Calculated properties

1. interface between titanium nitride (001) and strontium hafnate (001): r2SCAN+rVV10 (remark: this method failed a lab check: a work of adhesion's change between two substrates) W_sep 1.08 J/m2, work of adhesion (limited to the metal's work of cohesion) 1.08 J/m2, equilibrium contact angle 113 deg
2. tin dioxide (110)/lithium cyanamide (100) junction: r2SCAN+rVV10 W_sep 1.15 J/m2, shortest nearest-neighbor distance across the interface 2.04 Å, interface dipole potential 1.64 eV
3. P63/mmc Mg(0001) on R-3m NaYS2(0001), fit 4: r2SCAN+rVV10 (remark: this method failed a lab check: work of separation) W_sep 0.409 J/m2
4. P63/mmc Tb(10-11) on I-4 Zr3Te(101): r2SCAN+rVV10 W_sep 2.31 J/m2, shortest nearest-neighbor distance across the interface 2.95 Å, Φ(Tb) − Φ(Zr3Te) -0.30 eV
5. sodium pentasulfide (011)/indium tantalate (110) junction: r2SCAN+rVV10 W_sep 0.453 J/m2, shortest nearest-neighbor distance across the interface 2.33 Å, interface dipole potential -0.812 eV
6. silver chloride (100)/potassium bromate (11-20) junction: r2SCAN+rVV10 W_sep 0.397 J/m2, shortest nearest-neighbor distance across the interface 2.36 Å, interface dipole potential 0.536 eV
7. silver phosphate (100)/argon (100) junction: r2SCAN+rVV10 W_sep 0.176 J/m2, shortest nearest-neighbor distance across the interface 3.06 Å, interface dipole potential 0.429 eV
8. Ti8C5 (0001)/indium(I) bromide (010) junction: r2SCAN+rVV10 (remark: this method failed a lab check: work of separation) W_sep 2.36 J/m2
9. aluminum arsenide (110)/iron diarsenide (010) junction: r2SCAN+rVV10 W_sep 0.876 J/m2, shortest nearest-neighbor distance across the interface 2.44 Å, interface dipole potential -0.491 eV
10. copper(I) bromide (110)/magnesium bismuthate (110) junction: r2SCAN+rVV10 W_sep 1.17 J/m2, shortest nearest-neighbor distance across the interface 1.83 Å
11. cadmium telluride (110)/calcium orthostannate (101) junction: r2SCAN+rVV10 W_sep 0.645 J/m2, shortest nearest-neighbor distance across the interface 2.19 Å, interface dipole potential 1.07 eV
12. Cmc21 MoP2(111) on Fm-3m HfO2(110): r2SCAN+rVV10 (remark: this method failed a lab check: work of separation) W_sep 1.30 J/m2
13. lanthanum copper oxysulfide (102)/antimony trisulfide (100) junction: r2SCAN+rVV10 W_sep 0.600 J/m2, shortest nearest-neighbor distance across the interface 2.38 Å, interface dipole potential 0.0447 eV
14. Ta4N5 (001)/scandium oxide (100) junction: r2SCAN+rVV10 (remark: this method failed a lab check: work of separation) W_sep 1.94 J/m2
15. molybdenum digermanide (001)/copper (100) junction, coincidence cell 3: r2SCAN+rVV10 W_sep 2.87 J/m2, shortest nearest-neighbor distance across the interface 2.33 Å, Φ(MoGe2) − Φ(Cu) -0.376 eV
16. InGaAs2 (100) [zincblende (110)]/magnesium dititanate (001) junction: r2SCAN+rVV10 W_sep 0.52 J/m2, shortest nearest-neighbor distance across the interface 2.24 Å, interface dipole potential 1.47 eV
17. Fddd Sc2Te3(001) on Fm-3m Xe(110): r2SCAN+rVV10 W_sep 0.242 J/m2, shortest nearest-neighbor distance across the interface 3.39 Å, interface dipole potential 0.801 eV
18. tetragonal hafnium oxide (101)/SrZn2P2 (0001) junction: r2SCAN+rVV10 W_sep 0.78 J/m2, shortest nearest-neighbor distance across the interface 2.04 Å, interface dipole potential -0.47 eV
19. RbYS2 (0001)/rhombohedral alumina (0001) junction: r2SCAN+rVV10 W_sep 0.48 J/m2, shortest nearest-neighbor distance across the interface 2.50 Å, interface dipole potential -2.72 eV
20. interface between gold (111) and zinc blende-type boron nitride (110): r2SCAN+rVV10 (remark: this method failed its lab check) W_sep 0.57 J/m2, work of adhesion (limited to the metal's work of cohesion) 0.57 J/m2, equilibrium contact angle 122 deg [measured: Au on BN (cubic): work of adhesion 0.189 J/m² (polycrystal, liquid metal, high pressure high temperature contact, from solidified droplets, wetting angle)]
21. Immm Na2PtO2(010) on P-3m1 ZrS2(0001): r2SCAN+rVV10 W_sep 0.701 J/m2, shortest nearest-neighbor distance across the interface 2.84 Å, interface dipole potential -1.83 eV
22. Fm-3m Au(111) on P42/mnm MgH2(101): r2SCAN+rVV10 (remark: this method failed a lab check: work of separation) W_sep 1.17 J/m2
23. tetragonal molybdenum dioxide (101)/Bi2Te2S (0001) junction: r2SCAN+rVV10 (remark: this method failed a lab check: work of separation) W_sep 0.606 J/m2
24. Bi3Se4 (0001)/IGZO (11-20) junction: r2SCAN+rVV10 (remark: this method failed a lab check: work of separation) W_sep 0.448 J/m2